DFT results

With DFT (PBE), we obtain for TiGeSi [F222] a unit cell volume of 363.6 Å³ and a number of atoms in the cell of 24.